vdW-DF3-opt2 gives orthorhombic Ti₆NbBi in Amm2 a conventional cell volume of 283.9 Å³ and a number of atoms in the cell of 16. PBE predicts that monoclinic In₂GaAlN₄ in Pc has a conventional cell volume of 216.6 Å³ and a number of atoms in the cell of 16.